formula; symmetry; system; theory; remark; result
double perovskite Ba₂MgUO₆; -; +1% biaxial strain in the (111) plane; r²SCAN+SOC; -; "total energy per atom referenced to zero strain 2.113 meV/atom; average in-plane normal stress (+ tensile, − compressive) 2.267 GPa"
FeCd₂Ag; P4/mmm, tetragonal; +3% biaxial strain in the (001) plane, other dimensions held; HSE12s; doubtful; "total energy per atom referenced to zero strain 15.95 meV/atom; average in-plane normal stress (+ tensile, − compressive) 4.021 GPa"
Ba₂Cu₄Sn₃Bi; P4̄m2, tetragonal; +1% biaxial strain in the (100) plane; PET-MAD-S 1.6 (machine-learned potential); -; "total energy per atom referenced to zero strain 1.392 meV/atom; average in-plane normal stress (+ tensile, − compressive) 0.917 GPa"
ordered In₀.₂₅Al₀.₅Ga₀.₂₅As₀.₅Sb₀.₅; Pm, monoclinic; -1.5% biaxial strain in the (010) plane; PBEsol; -; "total energy per atom referenced to zero strain 4.332 meV/atom; average in-plane normal stress (+ tensile, − compressive) -1.712 GPa"
ordered La₂PtPdAs₁.₅P₀.₅; C2, monoclinic; +2% biaxial strain in the (001) plane; MACE-MPA-0 (machine-learned potential); -; "total energy per atom referenced to zero strain 10.93 meV/atom; average in-plane normal stress (+ tensile, − compressive) 3.755 GPa"
VAu4; C2/m; +2% biaxial strain in the (100) plane; MACE-MPA-0 (machine-learned potential); -; "total energy per atom referenced to zero strain 5.569 meV/atom; average in-plane normal stress (+ tensile, − compressive) 2.459 GPa"
Bi2O2Se; I4/mmm; +1% uniaxial strain along [100]; PBEsol; -; "total energy per atom referenced to zero strain 0.680 meV/atom; uniaxial normal stress (compression negative) 1.199 GPa"
titanite-type CaGe₂O₅; C2/c, monoclinic; -2% biaxial strain in the (001) plane; SevenNet-0 (machine-learned potential); -; "total energy per atom referenced to zero strain 7.068 meV/atom; average in-plane normal stress (+ tensile, − compressive) -4.924 GPa"